Simulation summary

## CaSrF4 (P4/mmm)
r²SCAN results
field gradient Vzz (Sr): -2.55 ×10²¹ V/m²
field gradient's asymmetry (Sr): 0.00
quadrupole coupling size (Sr): 18.8 MHz
highest NQR line (Sr): 3.14 MHz
field gradient Vzz (Ca): 0.73 ×10²¹ V/m²
field gradient's asymmetry (Ca): 0.00

## YSc3Mg4 (P4/mmm)
r²SCAN results
field gradient Vzz (Y): -0.48 ×10²¹ V/m²
field gradient's asymmetry (Y): 0.00
field gradient Vzz (Mg): 0.06 ×10²¹ V/m²
field gradient's asymmetry (Mg): 0.44
quadrupole coupling size (Mg): 0.302 MHz
highest NQR line (Mg): 0.088 MHz

## IrScLi2O6 (P21/c)
r²SCAN results
field gradient Vzz (Li): -0.11 ×10²¹ V/m²
field gradient's asymmetry (Li): 0.58
quadrupole coupling size (Li): 0.103 MHz
highest NQR line (Li): 0.054 MHz
field gradient Vzz (Sc): 1.82 ×10²¹ V/m²
field gradient's asymmetry (Sc): 0.56

## KLi6SbO6 (R-3m)
r²SCAN results
field gradient Vzz (O): 7.92 ×10²¹ V/m²
field gradient's asymmetry (O): 0.18
quadrupole coupling size (O): 4.90 MHz
highest NQR line (O): 1.46 MHz

## Tl3Bi3TiS8 (R-3m)
r2SCAN+rVV10 results
field gradient Vzz (Tl): -9.97 ×10²¹ V/m²
field gradient's asymmetry (Tl): 0.56
field gradient Vzz (Bi): -4.28 ×10²¹ V/m²
field gradient's asymmetry (Bi): 0.08
quadrupole coupling size (Bi): 43.7 MHz
highest NQR line (Bi): 7.28 MHz

## Y2CuZn2 (C2/m)
r²SCAN results
field gradient Vzz (Cu): 4.54 ×10²¹ V/m²
field gradient's asymmetry (Cu): 0.52
quadrupole coupling size (Cu): 24.2 MHz
highest NQR line (Cu): 12.6 MHz

## Bi5Y3O12 (I-43m)
r²SCAN results
field gradient Vzz (Y): -9.17 ×10²¹ V/m²
field gradient's asymmetry (Y): 0.00

## SrNaP (P-62m)
r2SCAN+rVV10 results
field gradient Vzz (Na): -0.54 ×10²¹ V/m²
field gradient's asymmetry (Na): 0.59
quadrupole coupling size (Na): 1.35 MHz
highest NQR line (Na): 0.714 MHz
field gradient Vzz (Sr): 6.21 ×10²¹ V/m²
field gradient's asymmetry (Sr): 0.06

## K2SnBr6 (P21/c)
r2SCAN+rVV10 results
field gradient Vzz (K): 0.52 ×10²¹ V/m²
field gradient's asymmetry (K): 0.83
quadrupole coupling size (K): 0.758 MHz
highest NQR line (K): 0.420 MHz
field gradient Vzz (Sn): -0.88 ×10²¹ V/m²
field gradient's asymmetry (Sn): 0.32

## WCaO4 (I41/amd)
r²SCAN results
field gradient Vzz (Ca): 3.15 ×10²¹ V/m²
field gradient's asymmetry (Ca): 0.00
quadrupole coupling size (Ca): 3.11 MHz
highest NQR line (Ca): 0.667 MHz
field gradient Vzz (W): -14.3 ×10²¹ V/m²
field gradient's asymmetry (W): 0.00

## Zn3Rh2Ti2 (C2/m)
r²SCAN results
field gradient Vzz (Ti): 3.14 ×10²¹ V/m²
field gradient's asymmetry (Ti): 0.08
quadrupole coupling size (Ti): 18.8 MHz
highest NQR line (Ti): 4.02 MHz
field gradient Vzz (Rh): 5.22 ×10²¹ V/m²
field gradient's asymmetry (Rh): 0.26

## C10H16N6NiO6 (P21/c)
r2SCAN+rVV10 results
field gradient Vzz (Ni): 9.64 ×10²¹ V/m²
field gradient's asymmetry (Ni): 0.40
quadrupole coupling size (Ni): 37.8 MHz
highest NQR line (Ni): 19.4 MHz

## ZrGaTlCl6 (P-31c)
r2SCAN+rVV10 results
field gradient Vzz (Tl): 3.10 ×10²¹ V/m²
field gradient's asymmetry (Tl): 0.00
field gradient Vzz (Ga): 0.98 ×10²¹ V/m²
field gradient's asymmetry (Ga): 0.00
quadrupole coupling size (Ga): 4.06 MHz
highest NQR line (Ga): 2.03 MHz

## Tl6GdLa (P4/mmm)
r²SCAN results
field gradient Vzz (La): 1.36 ×10²¹ V/m²
field gradient's asymmetry (La): 0.00
quadrupole coupling size (La): 6.78 MHz
highest NQR line (La): 1.45 MHz
field gradient Vzz (Gd): -1.74 ×10²¹ V/m²
field gradient's asymmetry (Gd): 0.00

## Mg4TaNb3N8 (R-3m)
r²SCAN results
field gradient Vzz (Ta): -8.37 ×10²¹ V/m²
field gradient's asymmetry (Ta): 0.00
quadrupole coupling size (Ta): 642 MHz
highest NQR line (Ta): 138 MHz
field gradient Vzz (Nb): -3.44 ×10²¹ V/m²
field gradient's asymmetry (Nb): 0.00

## RuCrCa2O6 (C2/m)
r2SCAN+U results
field gradient Vzz (Ca): -2.50 ×10²¹ V/m²
field gradient's asymmetry (Ca): 0.45
quadrupole coupling size (Ca): 2.46 MHz
highest NQR line (Ca): 0.517 MHz
field gradient Vzz (Cr): 0.30 ×10²¹ V/m²
field gradient's asymmetry (Cr): 0.89

## RhSbTe (P21/c)
r²SCAN results
field gradient Vzz (Te): -14.1 ×10²¹ V/m²
field gradient's asymmetry (Te): 0.94

## C12H10O2S2 (P21/c)
r2SCAN+rVV10 results
field gradient Vzz (O): -17.1 ×10²¹ V/m²
field gradient's asymmetry (O): 0.18
quadrupole coupling size (O): 10.6 MHz
highest NQR line (O): 3.16 MHz
field gradient Vzz (S): 16.1 ×10²¹ V/m²
field gradient's asymmetry (S): 0.32

## SiTe3 (Pnma)
r2SCAN+rVV10 results
field gradient Vzz (Si): 0.58 ×10²¹ V/m²
field gradient's asymmetry (Si): 0.31

## TlFr2F5 (P4/mmm)
r²SCAN results
field gradient Vzz (Fr): 12.8 ×10²¹ V/m²
field gradient's asymmetry (Fr): 0.49
field gradient Vzz (Tl): 22.7 ×10²¹ V/m²
field gradient's asymmetry (Tl): 0.00

## Ba8PdPtAg2 (P2/m)
r²SCAN results
field gradient Vzz (Pd): -3.11 ×10²¹ V/m²
field gradient's asymmetry (Pd): 0.12
quadrupole coupling size (Pd): 49.6 MHz
highest NQR line (Pd): 14.8 MHz
field gradient Vzz (Ag): 2.89 ×10²¹ V/m²
field gradient's asymmetry (Ag): 0.76

## InZn2PdLa (Imm2)
r²SCAN results
field gradient Vzz (La): 8.68 ×10²¹ V/m²
field gradient's asymmetry (La): 0.21
quadrupole coupling size (La): 43.2 MHz
highest NQR line (La): 9.22 MHz
field gradient Vzz (Pd): -6.08 ×10²¹ V/m²
field gradient's asymmetry (Pd): 0.20

## PbEuI4 (C2/m)
r2SCAN+rVV10 results
field gradient Vzz (Pb): 1.24 ×10²¹ V/m²
field gradient's asymmetry (Pb): 0.13
field gradient Vzz (Eu): 1.08 ×10²¹ V/m²
field gradient's asymmetry (Eu): 0.13
quadrupole coupling size (Eu): 23.5 MHz
highest NQR line (Eu): 7.04 MHz

## NiLiCs2Br6 (P-3m1)
r2SCAN+U+rVV10 results
field gradient Vzz (Br): 32.1 ×10²¹ V/m²
field gradient's asymmetry (Br): 0.11
quadrupole coupling size (Br): 240 MHz
highest NQR line (Br): 120 MHz

## CaV2(PO4)2 (C2/c)
r2SCAN+U results
field gradient Vzz (Ca): 1.89 ×10²¹ V/m²
field gradient's asymmetry (Ca): 0.74
quadrupole coupling size (Ca): 1.86 MHz
highest NQR line (Ca): 0.376 MHz

## C10H21ClN2O (P21)
r2SCAN+rVV10 results
field gradient Vzz (O): -15.2 ×10²¹ V/m²
field gradient's asymmetry (O): 0.22
quadrupole coupling size (O): 9.42 MHz
highest NQR line (O): 2.80 MHz
field gradient Vzz (Cl): 2.60 ×10²¹ V/m²
field gradient's asymmetry (Cl): 0.15

## RbCN3O6 (P21/c)
r²SCAN results
field gradient Vzz (Rb): 1.92 ×10²¹ V/m²
field gradient's asymmetry (Rb): 0.67
quadrupole coupling size (Rb): 6.19 MHz
highest NQR line (Rb): 3.32 MHz
field gradient Vzz (C): -5.88 ×10²¹ V/m²
field gradient's asymmetry (C): 0.06

## InZn2Pd2 (P4/mbm)
r²SCAN results
field gradient Vzz (Pd): -5.90 ×10²¹ V/m²
field gradient's asymmetry (Pd): 0.36
quadrupole coupling size (Pd): 94.1 MHz
highest NQR line (Pd): 27.5 MHz
field gradient Vzz (Zn): -3.29 ×10²¹ V/m²
field gradient's asymmetry (Zn): 0.16

## Ba2SiN2 (Cmce)
r²SCAN results
field gradient Vzz (Si): 8.31 ×10²¹ V/m²
field gradient's asymmetry (Si): 0.38

## Tc2CdO8 (P-3m1)
r2SCAN+rVV10 results
field gradient Vzz (Cd): 4.18 ×10²¹ V/m²
field gradient's asymmetry (Cd): 0.00
field gradient Vzz (Tc): 4.37 ×10²¹ V/m²
field gradient's asymmetry (Tc): 0.00
quadrupole coupling size (Tc): 13.6 MHz
highest NQR line (Tc): 2.27 MHz

## Ga2EuSe4 (Cccm)
r2SCAN+rVV10 results
field gradient Vzz (Eu): 5.23 ×10²¹ V/m²
field gradient's asymmetry (Eu): 0.60
quadrupole coupling size (Eu): 114 MHz
highest NQR line (Eu): 32.3 MHz
field gradient Vzz (Ga): -2.20 ×10²¹ V/m²
field gradient's asymmetry (Ga): 0.47

## SnPbRb2Cl6 (P21/c)
r2SCAN+rVV10 results
field gradient Vzz (Rb): -1.60 ×10²¹ V/m²
field gradient's asymmetry (Rb): 0.16
quadrupole coupling size (Rb): 5.17 MHz
highest NQR line (Rb): 2.60 MHz
field gradient Vzz (Pb): 2.02 ×10²¹ V/m²
field gradient's asymmetry (Pb): 0.94